| formula | symmetry | theory | result |
|---|---|---|---|
| LaYAsTe | R3m | r2SCAN+rVV10 | imaginary dielectric function ε2 (interband only) at 3 eV 6.6; imaginary dielectric function ε2 (interband only) at 5 eV 9.7 |
| ScNiAl4 | Cmcm | r²SCAN | imaginary dielectric function ε2 (interband only) at 3 eV 18; imaginary dielectric function ε2 (interband only) at 5 eV 8.9 |
| Ni2PdZn3 | P4/mmm | r²SCAN | imaginary dielectric function ε2 (interband only) at 3 eV 8.6; imaginary dielectric function ε2 (interband only) at 5 eV 6.8 |
| Y3RhAl3Sn2 | P-62m | r²SCAN | imaginary dielectric function ε2 (interband only) at 0.5 eV 16; imaginary dielectric function ε2 (interband only) at 0.75 eV 12; imaginary dielectric function ε2 (interband only) at 1 eV 17; imaginary dielectric function ε2 (interband only) at 1.25 eV 17; imaginary dielectric function ε2 (interband only) at 1.5 eV 22; imaginary dielectric function ε2 (interband only) at 2 eV 19 |
| Zr4SiC2P | P-6m2 | r²SCAN | imaginary dielectric function ε2 (interband only) at 3 eV 14; imaginary dielectric function ε2 (interband only) at 5 eV 8.6 |
| VB3 | C2/m | r²SCAN | imaginary dielectric function ε2 (interband only) at 0.5 eV 34; imaginary dielectric function ε2 (interband only) at 0.75 eV 25; imaginary dielectric function ε2 (interband only) at 1 eV 25; imaginary dielectric function ε2 (interband only) at 1.25 eV 31; imaginary dielectric function ε2 (interband only) at 1.5 eV 28; imaginary dielectric function ε2 (interband only) at 2 eV 25 |
| CoZnIn | Pmmm | r²SCAN | imaginary dielectric function ε2 (interband only) at 3 eV 14; imaginary dielectric function ε2 (interband only) at 5 eV 8.6 |
| Nb2InB | P6_3/mmc | r²SCAN | imaginary dielectric function ε2 (interband only) at 3 eV 24; imaginary dielectric function ε2 (interband only) at 5 eV 15 |
| TiIrCuZn | I-4m2 | r²SCAN | imaginary dielectric function ε2 (interband only) at 0.5 eV 46; imaginary dielectric function ε2 (interband only) at 0.75 eV 41; imaginary dielectric function ε2 (interband only) at 1 eV 32; imaginary dielectric function ε2 (interband only) at 1.25 eV 33; imaginary dielectric function ε2 (interband only) at 1.5 eV 35; imaginary dielectric function ε2 (interband only) at 2 eV 27 |
| LuAuAl | P-62m | r²SCAN | imaginary dielectric function ε2 (interband only) at 3 eV 14; imaginary dielectric function ε2 (interband only) at 5 eV 7.1 |
| YNiGa2 | Cmmm | r²SCAN | imaginary dielectric function ε2 (interband only) at 3 eV 8.3; imaginary dielectric function ε2 (interband only) at 5 eV 9.1 |
| Sc3Rh2IrSn3 | P-62m | r²SCAN | imaginary dielectric function ε2 (interband only) at 3 eV 16; imaginary dielectric function ε2 (interband only) at 5 eV 10 |